First-principles data

- triclinic MgV₂O₂F₆ (space group P1, no. 1): r2SCAN+U electron effective mass m* 1.90 m₀
- orthorhombic Fe₃Rh₃Pt₂ (space group Pmmm, no. 47): r2SCAN Fe 3d electron count per atom (filled states) 6.4, band center ε_3d − EF of occupied Fe states -3.72 eV, Rh 4d electron count per atom (filled states) 8.3, band center ε_4d − EF of occupied Rh states -2.74 eV, Pt 5d electron count per atom (filled states) 8.9, band center ε_5d − EF of occupied Pt states -3.97 eV
- rhombohedral NbBe₃ (space group R3̄m, no. 166): r2SCAN elastic constant C11 325 GPa, elastic constant C12 68.3 GPa, elastic constant C13 79.7 GPa, elastic constant C33 321 GPa, elastic constant C44 153 GPa, elastic constant C14 -3.9 GPa
- trigonal CsV(SO₄)₂ (space group P3̄, no. 147), T = 300 K: r2SCAN+U median speed of heat-carrying phonons 2.3 km/s
- trigonal Ti₃GaCN (space group P3̄m1, no. 164): r2SCAN unscreened Drude plasma energy 2.61 eV, minimum unscreened plasma energy over polarizations 1.45 eV, first (lowest) plasmon energy 16.29 eV, solar absorptance at zero transmittance 44 %, luminous transmittance of a 10 nm thick film 22 %, hyperbolic bandwidth 0.00 eV
- orthorhombic LaPdGa₂ (space group Cmcm, no. 63): r2SCAN lattice parameter a 4.417 Å, unit cell dimension b 17.95 Å, lattice constant c 4.305 Å, density 7.490 g/cc, avg. NN distance rNN 2.717 Å, Ga–neighbour distance averaged over the 3 closest atoms 2.532 Å
- hexagonal Ta₂BP (space group P6₃/mmc, no. 194): r2SCAN N(EF) 0.21 per eV per atom
- Sr3Ga2O6 (space group Cmc21), (010) surface: r2SCAN E_surf 0.91 J m⁻²
- orthorhombic Mo₃N₂ (space group Immm, no. 71): r2SCAN+rVV10 weighted surface energy of the Wulff shape 2.34 J m⁻², area fraction of the dominant facet family in the Wulff shape 29 %, flatness of the Wulff polyhedron 1.08, elongation of the Wulff polyhedron 1.17, sphericity of the Wulff shape 0.91, energy of formation of a 5 nm nanocrystal -0.217 eV/atom
- tetragonal ZrPd₄Zn₂Ga (space group P4/mmm, no. 123): r2SCAN ε1 at 633 nm 2.8, ε″(633 nm) 12
- Y3GaS6 (space group Cmc21), at 600 K: r2SCAN upper cut-off frequency enclosing 50% of the integrated spectral thermal conductivity κ(ω) for 100 nm grains 52 cm^-1, upper cut-off frequency enclosing 90% of the integrated spectral thermal conductivity κ(ω) for 100 nm grains 129 cm^-1
- tetragonal MgTiPd₂Bi₂ (space group I4̄2d, no. 122): r2SCAN average QTAIM atomic volume of Mg 6.7 Å^3, average QTAIM atomic volume of Ti 12.4 Å^3, average QTAIM atomic volume of Pd 24.5 Å^3, average QTAIM atomic volume of Bi 30.8 Å^3
- chalcopyrite BeSiAs₂, Al replacing Si, at the allowed chemical potentials that minimize its formation energy: r2SCAN with HSE06 band edges formation energy in the 0 charge state with the Fermi level at the valence band maximum 0.74 eV, formation energy in the -1 charge state with the Fermi level at the valence band maximum 0.80 eV
- BaCaMn2O5 (space group P4/mmm): r2SCAN+U barium phonon band centre 115 cm^-1, calcium phonon band centre 227 cm^-1, manganese phonon band centre 283 cm^-1, oxygen phonon band centre 388 cm^-1
- orthorhombic LaNb₂N₄ (space group Cmcm, no. 63): r2SCAN electric field gradient (EFG) Vzz at lanthanum nuclei -7.68 ×10²¹ V/m², La-site field-gradient asymmetry parameter 0.36, modulus of the lanthanum nuclear quadrupole coupling e²Qq/h 38.3 MHz, highest zero-field quadrupole resonance frequency of the La nuclei 8.09 MHz, electric field gradient (EFG) Vzz at niobium nuclei -9.40 ×10²¹ V/m², Nb-site field-gradient asymmetry parameter 0.02
- NbAu2 (space group I4/mmm): r2SCAN B0 171 GPa
- tetragonal stannous oxide, K replacing Sn next to Ga replacing Sn: HSE06 (remark: shallow levels aren't counted) highest stable charge state 0 e, lowest stable net charge -2 e
- monoclinic GeWO₄ (space group C2/c, no. 15): r2SCAN+U electron effective mass m* 1.80 m₀
- tetragonal Pd₃Ag (space group I4/mmm, no. 139): HSE06 electronic density of states near the Fermi level (within about 0.2 eV) 0.748 states/eV per atom, avg. Fermi velocity vF 4.139 10⁵ m/s
- RhAsS (space group Pca21): r2SCAN Fröhlich coupling constant αh 0.15, electron Fröhlich coupling constant 0.16
- orthorhombic ordered In₀.₅Ga₀.₅Cl₂ (space group Pnma, no. 62): r2SCAN+rVV10 electric field gradient (EFG) Vzz at indium nuclei -3.43 ×10²¹ V/m², In-site field-gradient asymmetry parameter 0.13, modulus of the indium nuclear quadrupole coupling e²Qq/h 64.0 MHz, highest zero-field quadrupole resonance frequency of the In nuclei 10.7 MHz, electric field gradient (EFG) Vzz at gallium nuclei -0.97 ×10²¹ V/m², Ga-site field-gradient asymmetry parameter 0.20
- hexagonal La₂NiGe₃ (space group P6/mmm, no. 191): r2SCAN B0 87 GPa
- orthorhombic CaIr₃Si₂ (space group Imma, no. 74), (011)-oriented surface: r2SCAN E_surf 2.04 J m⁻²
- Mg6MnGa2, (10-10) film, about 14 Å thick (on the ordered crystal's own axes), with In for the outermost Ga: r2SCAN net spin moment 0.44 μB/atom
- LaVO4 (space group P21/c): HSE06+D3 maximum phonon frequency at Γ with the non-analytical term correction 984 cm^-1
- orthorhombic MgMo₂N₄ (space group Pmma, no. 51): HSE06 calculated E_gap 0.00 eV
- tetragonal AuCuIn₄ (space group P4/mmm, no. 123), under biaxial strain of +0.5% in the (110) plane: r2SCAN electronic density of states near the Fermi level (within about 0.2 eV) 0.326 states/eV per atom, elastic strain energy 0.283 meV per atom, mean biaxial stress (tension positive) 0.502 GPa
- monoclinic Sc₈B₂N₂Se₃S (space group C2/m, no. 12): BEEF-vdW electronic density of states near the Fermi level (within about 0.4 eV) 0.230 states/eV per atom
- cubic Sc₃PtN (space group Pm3̄m, no. 221): r2SCAN N(EF) 0.60 per eV per atom
- tetragonal Rb₂CdSnTe₄ (space group I4̄2m, no. 121): r2SCAN+rVV10 electron effective mass m* 0.36 m₀
- orthorhombic Sc₂S₂Te (space group Immm, no. 71): PBEsol (remark: without LO-TO splitting) maximum zone-center phonon frequency (no LO-TO splitting) 333 cm^-1
- monoclinic Sr₂NiF₇ (space group P2₁/c, no. 14): r2SCAN+U volume 13.4 Å³ per atom